First-principles data

Task: estimate the r²SCAN+U result for AsLiMnO5 (P-1, #2).
Answer: rms vibrational amplitude of lithium along a single axis at T = 0 K 0.094 Å, rms vibrational amplitude of manganese along a single axis at T = 0 K 0.035 Å, rms vibrational amplitude of arsenic along a single axis at T = 0 K 0.033 Å and rms vibrational amplitude of oxygen along a single axis at T = 0 K 0.055 Å